At the r²SCAN level, OSc6Y2 in No. 139 shows an E_hull of 112 meV per atom, an atomization energy per atom of 4.52 eV atom⁻¹, a total density of states (TDOS) at E_F of 1.21 per eV per atom, a Sommerfeld parameter γ from the bare DOS at E_F of 25.74 mJ/(mol K²) and a density of 3.59 g/cm^3.
At the r²SCAN level, YSc3Pt2 in Pmc21 shows an E_hull of 9 meV per atom, an atomization energy per atom of 5.64 eV atom⁻¹, a total density of states (TDOS) at E_F of 0.92 per eV per atom, a Sommerfeld parameter γ from the bare DOS at E_F of 13.08 mJ/(mol K²), a density of 7.92 g/cm^3 and a formation energy with SOC of -1.043 eV atom⁻¹.
At the r²SCAN level, Ni2PdSi4 in No. 166 shows an E_hull of 23 meV per atom, an atomization energy per atom of 5.00 eV atom⁻¹, a total density of states (TDOS) at E_F of 0.24 per eV per atom, a Sommerfeld parameter γ from the bare DOS at E_F of 3.99 mJ/(mol K²) and a density of 5.88 g/cm^3.
At the r²SCAN level, Ba3Si4 in No. 71 shows an E_hull of 19 meV per atom, an atomization energy per atom of 4.03 eV atom⁻¹, a total density of states (TDOS) at E_F of 0.54 per eV per atom, a Sommerfeld parameter γ from the bare DOS at E_F of 8.96 mJ/(mol K²) and a density of 4.35 g/cm^3.
At the r²SCAN level, La2FeIr2 in Immm shows an E_hull of 63 meV per atom, an atomization energy per atom of 5.93 eV atom⁻¹, a total density of states (TDOS) at E_F of 0.67 per eV per atom, a Sommerfeld parameter γ from the bare DOS at E_F of 7.85 mJ/(mol K²), a density of 10.9 g/cm^3 and a formation energy with SOC of -0.566 eV atom⁻¹.
At the r²SCAN level, Ca2MgPtO6 in P21/c shows an E_hull of 51 meV per atom, an atomization energy per atom of 4.97 eV atom⁻¹, a total density of states (TDOS) at E_F of 0.35 per eV per atom, a Sommerfeld parameter γ from the bare DOS at E_F of 8.3 mJ/(mol K²), a density of 5.70 g/cm^3 and a formation energy with SOC of -2.133 eV atom⁻¹.
According to r²SCAN, Co2PtZr8 in No. 12 has an E_hull of 86 meV per atom, an atomization energy per atom of 5.77 eV atom⁻¹, a total density of states (TDOS) at E_F of 0.80 per eV per atom, a Sommerfeld parameter γ from the bare DOS at E_F of 20.8 mJ/(mol K²), a density of 7.85 g/cm^3 and a formation energy with SOC of -0.259 eV atom⁻¹.
According to r²SCAN, AgGaMg in No. 189 has an E_hull of 0.0 meV per atom, an atomization energy per atom of 2.63 eV atom⁻¹, a total density of states (TDOS) at E_F of 0.27 per eV per atom, a Sommerfeld parameter γ from the bare DOS at E_F of 1.89 mJ/(mol K²) and a density of 6.32 g/cm^3.
At the r²SCAN level, Ca2Ge4Ni3Zn in No. 115 shows an E_hull of 21 meV per atom, an atomization energy per atom of 4.01 eV atom⁻¹, a total density of states (TDOS) at E_F of 0.43 per eV per atom, a Sommerfeld parameter γ from the bare DOS at E_F of 10.2 mJ/(mol K²) and a density of 6.11 g/cm^3.
At the r²SCAN level, NSbZr6 in No. 148 shows an E_hull of 92 meV per atom, an atomization energy per atom of 5.90 eV atom⁻¹, a total density of states (TDOS) at E_F of 0.72 per eV per atom, a Sommerfeld parameter γ from the bare DOS at E_F of 13.52 mJ/(mol K²), a density of 6.93 g/cm^3 and a formation energy with SOC of -0.714 eV atom⁻¹.
According to r²SCAN, V2MnSi6 in C222 has an E_hull of 22 meV per atom, an atomization energy per atom of 4.88 eV atom⁻¹, a total density of states (TDOS) at E_F of 0.24 per eV per atom, a Sommerfeld parameter γ from the bare DOS at E_F of 5.13 mJ/(mol K²) and a density of 4.96 g/cm^3.
At the r²SCAN level, CNZr4 in No. 109 shows an E_hull of 33 meV per atom, an atomization energy per atom of 6.90 eV atom⁻¹, a total density of states (TDOS) at E_F of 0.62 per eV per atom, a Sommerfeld parameter γ from the bare DOS at E_F of 8.76 mJ/(mol K²) and a density of 6.50 g/cm^3.